First-principles data

Cu2SnCl6 (space group R-3) by vdW-DF-cx → unit cell volume (hexagonal axes) 602.4 Å³, number of formula units Z 3
ordered Mg₀.₅Zn₀.₅S₀.₅Se₀.₅ (space group P3m1, trigonal) by PET-OMAD-S (machine-learned potential) → unit cell volume (8 atoms) 179.9 Å³
tetragonal thallium indium diselenide by r2SCAN+rVV10 → unit cell volume 445.6 Å³, number of formula units Z 4
Ba₂Mn₄GeP₃ (space group P4mm, tetragonal) by r2SCAN → unit cell volume 216.0 Å³, number of atoms in the cell 10
BaTiO₃ (BTO) (space group P3m1, trigonal) by PBEsol → unit cell volume (Z = 1) 67.44 Å³
Ba₂SbBr (space group R-3m, rhombohedral) by PBEsol (remark: doubtful: two programs disagree under PBEsol) → unit cell volume (hexagonal axes, 12 atoms) 485.7 Å³, volume per atom 40.48 Å³
CoNi (space group R-3m, rhombohedral) by PBEsol → unit cell volume (hexagonal axes) 62.10 Å³, number of formula units Z 3
ordered Mg₀.₂Cd₀.₄Zn₀.₄O (space group R3m, rhombohedral) by PET-MAD-S 1.6 (machine-learned potential) → unit cell volume (hexagonal axes, 30 atoms) 403.7 Å³
CoCuAl₂ (space group P4/mmm, tetragonal) by PBEsol → unit cell volume (4 atoms) 48.33 Å³
K₄LiSn₂N₃ (space group P31m, trigonal) by r2SCAN → unit cell volume 205.0 Å³, number of formula units Z 1, volume per atom 20.50 Å³
Ta₂NbIn₂Se₆ (space group R32, rhombohedral) by MACE-MPA-0 (machine-learned potential) → unit cell volume (hexagonal axes, 33 atoms) 802.8 Å³, volume per atom 24.33 Å³
Ca4VMn2O10 (space group I4/mmm) by PBE+U → unit cell volume 394.4 Å³, number of formula units Z 2
ZnSb₂Te (space group R3m, rhombohedral) by r2SCAN+D3(BJ) → unit cell volume (hexagonal axes) 371.9 Å³, number of formula units Z 3, volume per atom 30.99 Å³
Al(OH)F₂ (space group I4₁/amd, tetragonal) by r2SCAN → unit cell volume (Z = 8) 470.0 Å³, volume per atom 11.75 Å³
SrAl2S4 (space group I422) by LDA → unit cell volume (Z = 2) 307.1 Å³
Pb₂ThO₄ (space group I4/mmm, tetragonal) by r2SCAN+rVV10 → unit cell volume 245.7 Å³, number of formula units Z 2, volume per atom 17.55 Å³